First-principles data

| formula | space group | functional | result |
|---|---|---|---|
| AlBNP | P-6m2, #187 | PBE+D3 | cell volume 59.50 Å³; number of formula units Z 1; volume per atom 14.87 Å³ |
| Li4ScTaN4 | P2/m, #10 | r2SCAN | unit cell volume (10 atoms) 94.50 Å³ |
| Ca5Ir3O12 | P-62m, #189 | r2SCAN | unit cell volume (20 atoms) 244.8 Å³ |
| BiP2O6F | P-1, #2 | r2SCAN+rVV10 | conventional cell volume 276.6 Å³; number of atoms in the cell 20 |
| Ca2CdN2 | I4/mmm, #139 | r2SCANh | unit cell volume 170.9 Å³; number of formula units Z 2 |
| Li3MgNbO5 | P-1, #2 | r2SCAN | volume of the unit cell 184.6 Å³; number of atoms in the cell 20 |
| RbYSnBr6 | P312, #149 | r2SCAN | cell volume 361.4 Å³; number of formula units Z 1; volume per atom 40.16 Å³ |
| HfFeGe | Pnma, #62 | r2SCAN | unit cell volume 188.4 Å³; number of atoms in the cell 12 |
| IrPt4 | I4/m | PBEsol | unit cell volume 148.3 Å³; number of formula units Z 2 |
| Al4P2AsSb | I-42m, #121 | LDA | unit cell volume 364.1 Å³; number of formula units Z 2 |
| Sc4Zr2SiN8 | C2/m, #12 | r2SCAN | volume of the conventional unit cell (30 atoms) 352.8 Å³; volume per atom 11.76 Å³ |
| CaLaPd4As4 | C2/m, #12 | SevenNet-l3i5 (machine-learned potential) | volume of the unit cell 394.6 Å³; number of atoms in the cell 20; volume per atom 19.73 Å³ |
| AuBiZr2O6 | P4/mmm, #123 | LDA | cell volume V 133.1 Å³; number of formula units Z 1; volume per atom 13.31 Å³ |
| Mg3Al3Cd | Cm, #8 | LDA | conventional cell volume (Z = 2) 261.8 Å³ |
| Ca2LuS3 | P-3m1 | PBEsol | unit-cell volume (6 atoms) 124.9 Å³ |
| Hf3TaC4 | P4/mmm, #123 | MS1 | volume of the conventional unit cell 95.83 Å³; number of formula units Z 1 |
| InSbSTe2 | Pm, #6 | r2SCAN+D3(BJ) | unit cell volume (Z = 2) 289.6 Å³; volume per atom 28.96 Å³ |
| B3AlAs4 | Amm2, #38 | PBEsol+D3 | cell volume (Z = 2) 251.6 Å³ |
| ordered Hf0.5Zr1.5ZnIn | I4mm, #107 | HISS | unit cell volume (16 atoms) 320.6 Å³ |
| Tl2Cr2SiTe6 | C2/m, #12 | r2SCAN+rVV10 | cell volume (22 atoms) 651.0 Å³ |
| delta-Ni2Al3 | - | PBEsol | unit cell volume 67.49 Å³; number of atoms in the cell 5 |
| Ir2HfAl | P4/mmm, #123 | r2SCAN | unit-cell volume (Z = 1) 61.32 Å³ |
| Hf3InB | Pm-3m, #221 | LDA | unit cell volume (Z = 1) 92.07 Å³ |
| Ga2AlP2N | P3m1, #156 | PBEsol | volume of the unit cell 102.4 Å³; number of atoms in the cell 6 |
| LaCuIn3 | I4mm, #107 | r2SCAN | unit-cell volume (10 atoms) 239.5 Å³ |
| IrCu2Al | P2/m | r2SCAN | unit cell volume (4 atoms) 51.16 Å³ |
| TiAl2NbCo8 | P3m1, #156 | PET-OMat-S (machine-learned potential) | unit cell volume 145.8 Å³; number of formula units Z 1 |
| ilmenite-type MgSnO3 | - | MACE-MPA-0 (machine-learned potential) | volume of the conventional unit cell (hexagonal axes) 351.0 Å³; number of formula units Z 6; volume per atom 11.70 Å³ |
| Ca3Zn3Sb4 | I-43d, #220 | r2SCAN | cell volume V 984.4 Å³; number of formula units Z 4 |
| Au2Al | Fm-3m | PET-OMAD-S (machine-learned potential) | volume of the conventional unit cell (Z = 4) 216.3 Å³; volume per atom 18.03 Å³ |
| wurtzite ZnO | P63mc | revPBE | unit cell volume (Z = 2) 50.64 Å³ |
| CaAuCd3 | I4mm, #107 | r2SCAN | unit cell volume 239.2 Å³; number of atoms in the cell 10 |